compound, space group, functional, calculated Eg [eV]
Sn2O3 (tin oxide), "R-3, No. 148", hybrid DFT (HSE06), 3.27
RuRh2CoAl4 intermetallic, "R-3m, No. 166", optB88-vdW, 0.00